Computed values

zinc-blende CdS [F-43m] (+3% uniaxial strain along [110], other dimensions held) was studied in LDA, where its mean electron effective mass equals 0.10 m_e. In experiments on unstrained CdS (wurtzite, P63mc), the electron mass is 0.205 m_e (single crystal, exciton magneto-absorption).
Li4CuNF2 [Immm, #71] was studied in LDA, where its mean electron effective mass equals 0.59 m_e.
LiAuS [Cmcm, #63] was studied in TM, where its mean electron effective mass equals 0.48 m_e.
Within r2SCAN+rVV10, ordered KNaTe0.5S0.5 [P4mm, #99] is found to have a mean electron effective mass of 0.30 m_e.
Within r2SCAN+rVV10, Rb3TiSe3 [C2/m, #12] is found to have a mean electron effective mass of 1.20 m_e.
Ca4BiAsO [I4mm] was studied in r2SCAN, where its mean electron effective mass equals 0.31 m_e.
Rb3Ba2UO6 [C2/m] was studied in r2SCAN+U, where its mean electron effective mass equals 2.80 m_e.
Within LDA, AgSnGaF6 [P3, #143] is found to have a mean electron effective mass of 0.71 m_e.